Simulation summary

Within r2SCAN, monoclinic AgScF4 in P21/c, no. 14 is found to have a zz component of the Ag electric-field-gradient tensor in its principal axis system of 11.9 ×10²¹ V/m², an EFG asymmetry (Ag) of 0.51, a zz component of the Sc electric-field-gradient tensor in its principal axis system of -3.97 ×10²¹ V/m², an EFG asymmetry (Sc) of 0.14, an absolute value of eQV_zz/h at the scandium nucleus of 21.1 MHz and a Sc NQR frequency ν_NQR (highest line) of 4.52 MHz. Within r2SCAN, tetragonal La2NiCu3Sb4 in P-4m2, no. 115 is found to have a zz component of the La electric-field-gradient tensor in its principal axis system of -1.73 ×10²¹ V/m², an EFG asymmetry (La) of 0.98, an absolute value of eQV_zz/h at the lanthanum nucleus of 8.61 MHz, a La NQR frequency ν_NQR (highest line) of 1.65 MHz, a zz component of the Ni electric-field-gradient tensor in its principal axis system of -0.57 ×10²¹ V/m² and an EFG asymmetry (Ni) of 0.00. tetragonal Mg2PdZn5 in I4/mmm, no. 139 was studied in r2SCAN, where its zz component of the Mg electric-field-gradient tensor in its principal axis system equals -0.58 ×10²¹ V/m², its EFG asymmetry (Mg) equals 0.15, its absolute value of eQV_zz/h at the magnesium nucleus equals 2.80 MHz, its Mg NQR frequency ν_NQR (highest line) equals 0.837 MHz, its zz component of the Pd electric-field-gradient tensor in its principal axis system equals -1.07 ×10²¹ V/m² and its EFG asymmetry (Pd) equals 0.00. La2PdSn in Amm2 was studied in r2SCAN, where its zz component of the Pd electric-field-gradient tensor in its principal axis system equals 11.3 ×10²¹ V/m², its EFG asymmetry (Pd) equals 0.14, its absolute value of eQV_zz/h at the palladium nucleus equals 180 MHz, its Pd NQR frequency ν_NQR (highest line) equals 53.9 MHz, its zz component of the Sn electric-field-gradient tensor in its principal axis system equals 6.11 ×10²¹ V/m² and its EFG asymmetry (Sn) equals 0.96. C18H18N4NiO6 in P-1 was studied in r²SCAN+rVV10, where its zz component of the Ni electric-field-gradient tensor in its principal axis system equals -5.34 ×10²¹ V/m², its EFG asymmetry (Ni) equals 0.54, its absolute value of eQV_zz/h at the nickel nucleus equals 20.9 MHz and its Ni NQR frequency ν_NQR (highest line) equals 11.0 MHz. Within r²SCAN+rVV10, C7H14N4O5S in P1 is found to have a zz component of the S electric-field-gradient tensor in its principal axis system of 21.8 ×10²¹ V/m², an EFG asymmetry (S) of 0.51, an absolute value of eQV_zz/h at the sulfur nucleus of 36.6 MHz and a S NQR frequency ν_NQR (highest line) of 19.1 MHz. Within r2SCAN, orthorhombic Cu3Zn4Ga in Pmma, no. 51 is found to have a zz component of the Ga electric-field-gradient tensor in its principal axis system of -1.76 ×10²¹ V/m², an EFG asymmetry (Ga) of 0.47, an absolute value of eQV_zz/h at the gallium nucleus of 7.29 MHz and a Ga NQR frequency ν_NQR (highest line) of 3.78 MHz. Within r²SCAN+rVV10, orthorhombic RbLiTl2Te2 in Pmc21, no. 26 is found to have a zz component of the Rb electric-field-gradient tensor in its principal axis system of -2.95 ×10²¹ V/m², an EFG asymmetry (Rb) of 0.80, an absolute value of eQV_zz/h at the rubidium nucleus of 9.54 MHz, a Rb NQR frequency ν_NQR (highest line) of 5.25 MHz, a zz component of the Li electric-field-gradient tensor in its principal axis system of 0.21 ×10²¹ V/m² and an EFG asymmetry (Li) of 0.01. Within r²SCAN+rVV10, C16H14Cl2Cu2N2O2 in P21/c is found to have a zz component of the N electric-field-gradient tensor in its principal axis system of -5.93 ×10²¹ V/m², an EFG asymmetry (N) of 0.19, an absolute value of eQV_zz/h at the nitrogen nucleus of 2.93 MHz, a N NQR frequency ν_NQR (highest line) of 2.33 MHz, a zz component of the Cu electric-field-gradient tensor in its principal axis system of -5.86 ×10²¹ V/m² and an EFG asymmetry (Cu) of 0.24. Within r2SCAN, monoclinic Pd5Se2 in C2/c, no. 15 is found to have a zz component of the Se electric-field-gradient tensor in its principal axis system of 2.23 ×10²¹ V/m² and an EFG asymmetry (Se) of 0.57. monoclinic Cs2Sn2SeS2 in C2/m, no. 12 was studied in r²SCAN+rVV10, where its zz component of the Se electric-field-gradient tensor in its principal axis system equals 37.6 ×10²¹ V/m², its EFG asymmetry (Se) equals 0.24, its zz component of the S electric-field-gradient tensor in its principal axis system equals -7.37 ×10²¹ V/m², its EFG asymmetry (S) equals 0.90, its absolute value of eQV_zz/h at the sulfur nucleus equals 12.4 MHz and its S NQR frequency ν_NQR (highest line) equals 6.96 MHz. monoclinic Ba2RhZnN in P21/m, no. 11 was studied in r²SCAN+rVV10, where its zz component of the Rh electric-field-gradient tensor in its principal axis system equals -2.83 ×10²¹ V/m², its EFG asymmetry (Rh) equals 0.04, its zz component of the Zn electric-field-gradient tensor in its principal axis system equals -9.77 ×10²¹ V/m², its EFG asymmetry (Zn) equals 0.74, its absolute value of eQV_zz/h at the zinc nucleus equals 28.8 MHz and its Zn NQR frequency ν_NQR (highest line) equals 7.96 MHz. Within r²SCAN+U, monoclinic LaCuMgFeO6 in Pc, no. 7 is found to have a zz component of the La electric-field-gradient tensor in its principal axis system of -12.0 ×10²¹ V/m², an EFG asymmetry (La) of 0.88, an absolute value of eQV_zz/h at the lanthanum nucleus of 59.9 MHz, a La NQR frequency ν_NQR (highest line) of 11.8 MHz, a zz component of the Cu electric-field-gradient tensor in its principal axis system of -14.3 ×10²¹ V/m² and an EFG asymmetry (Cu) of 0.03. Within r2SCAN, Sr2YbIrO6 in P21/c is found to have a zz component of the Sr electric-field-gradient tensor in its principal axis system of -4.16 ×10²¹ V/m², an EFG asymmetry (Sr) of 0.59, an absolute value of eQV_zz/h at the strontium nucleus of 30.7 MHz and a Sr NQR frequency ν_NQR (highest line) of 4.97 MHz. tetragonal Rb4IBr3 in I4/mmm, no. 139 was studied in r²SCAN+rVV10, where its zz component of the I electric-field-gradient tensor in its principal axis system equals 1.25 ×10²¹ V/m², its EFG asymmetry (I) equals 0.00, its absolute value of eQV_zz/h at the iodine nucleus equals 20.7 MHz and its I NQR frequency ν_NQR (highest line) equals 6.21 MHz. triclinic CuIn3Se5 in P1, no. 1 was studied in r²SCAN+rVV10, where its zz component of the Cu electric-field-gradient tensor in its principal axis system equals 2.96 ×10²¹ V/m², its EFG asymmetry (Cu) equals 0.33, its absolute value of eQV_zz/h at the copper nucleus equals 15.7 MHz and its Cu NQR frequency ν_NQR (highest line) equals 8.01 MHz.